Simulation summary

## K2ThF7 in C2/c
DFT (r2SCAN) results
EFG tensor eigenvalue V$_{zz}$ for K: 1.78 ×10²¹ V/m²
η of the EFG at K: 0.40
K quadrupolar coupling constant C$_{Q}$ (absolute value): 2.60 MHz
highest ν$_{NQR}$(K): 1.33 MHz
EFG tensor eigenvalue V$_{zz}$ for Th: 37.9 ×10²¹ V/m²
η of the EFG at Th: 0.90